{"compound": "AgGaTeS", "space_group": "I212121", "method": "r2SCAN+rVV10", "energy above hull [meV/atom]": 34, "cohesive energy [eV/atom]": 3.37, "density [g/cm³]": 5.55, "formation energy with spin-orbit coupling [eV/atom]": -0.423}
{"compound": "FeV2O5", "space_group": "Cmcm", "method": "r2SCAN+U", "energy above hull [meV/atom]": 25, "density [g/cm³]": 4.41}
{"compound": "BaLaSb2Se6", "space_group": "P21/c", "method": "r2SCAN+rVV10", "energy above hull [meV/atom]": 0.0, "cohesive energy [eV/atom]": 4.11, "density [g/cm³]": 5.82, "formation energy with spin-orbit coupling [eV/atom]": -1.278}
{"compound": "RbCuZrSe2S", "space_group": "Cmcm", "method": "r2SCAN", "energy above hull [meV/atom]": 0.0, "cohesive energy [eV/atom]": 4.45, "density [g/cm³]": 4.90}